Computed values

Task: estimate the DFT-r2SCAN result for the (001) surface of BaNb2O6 [Pmma] (ending in 2 O over Nb2O2).
Answer: height of occupied surface states above the valence-band maximum (VBM) 0.55 eV and direction-averaged surface stress (tensile positive) 2.8 N/m

Q: What does DFT-r2SCAN give for a (110) slab of CaTiSiO5 [C2/c, no. 15] (outermost layer O, subsurface CaSiO)?
A: The height of occupied surface states above the valence-band maximum (VBM) is 0.85 eV and the direction-averaged surface stress (tensile positive) is 2.0 N/m.

Q: What does r2SCAN+U give for a (10-1) slab of Fe2B2O5 [P-1, no. 2] (outermost layer O, subsurface Fe, B and O)?
A: The height of occupied surface states above the valence-band maximum (VBM) is 0.12 eV, the unoccupied surface-state position below the conduction band edge is 0.19 eV and the direction-averaged surface stress (tensile positive) is 0.4 N/m.

Q: What does DFT-r2SCAN give for a (010) slab of CuGa2O(SeO3)3 [Pmna, no. 53] (outermost layer a half layer of O, subsurface Se, Ga, 2 O, a half layer of O and O)?
A: The height of occupied surface states above the valence-band maximum (VBM) is 0.15 eV and the direction-averaged surface stress (tensile positive) is -0.6 N/m.

Task: estimate the DFT-r2SCAN result for a (10-1) slab of alpha-SrSiO3 (outermost layer O, subsurface Sr).
Answer: height of occupied surface states above the valence-band maximum (VBM) 0.71 eV and direction-averaged surface stress (tensile positive) 0.3 N/m

Task: estimate the r2SCAN+rVV10 result for a (010) slab of Cs2Mn3Te4 [Ibam, no. 72] (outermost layer Mn, subsurface CsTe2).
Answer: height of occupied surface states above the valence-band maximum (VBM) 0.74 eV and direction-averaged surface stress (tensile positive) 0.0 N/m

Task: estimate the DFT-r2SCAN result for a (100) slab of VSbO5 [C2/c, no. 15] (outermost layer O, subsurface O and VSbO).
Answer: height of occupied surface states above the valence-band maximum (VBM) 0.14 eV and direction-averaged surface stress (tensile positive) 0.5 N/m

Task: estimate the r2SCAN+U result for a (0001) slab of NiPtF6 [R-3, no. 148] (outermost layer a half layer of Ni, subsurface 3 F).
Answer: height of occupied surface states above the valence-band maximum (VBM) 1.32 eV and direction-averaged surface stress (tensile positive) -1.5 N/m

Task: estimate the DFT-r2SCAN result for a (100) slab of Ga2Si2O7 [P21/c, no. 14] (outermost layer O, subsurface Ga, O and Si).
Answer: height of occupied surface states above the valence-band maximum (VBM) 0.66 eV and direction-averaged surface stress (tensile positive) 1.5 N/m

Q: What does r2SCAN+rVV10 give for the (130) surface of Al2Te2Se [Imm2] (ending in Al over Te)?
A: The height of occupied surface states above the valence-band maximum (VBM) is 0.52 eV and the direction-averaged surface stress (tensile positive) is -0.4 N/m.